DFT results

Formula; Space group; Functional; Result
C10Br8; P21/c; LDA; "unit cell volume 719.7 Å³; number of formula units Z 2; volume per atom 19.99 Å³"
CsYTiS4; P21/m; r²SCAN+rVV10; cell volume V (Z = 2) 392.0 Å³